Computed values

Q: What does HSE06 hybrid DFT give for ZrTiGe2Sb2 (P4mm)?
A: The unit cell volume is 118.2 Å³ and the number of formula units Z is 1.

Task: estimate the r2SCAN+rVV10 result for Sc$_4$PCl$_6$ (Pbam).
Answer: volume of the unit cell (Z = 2) 539.9 Å³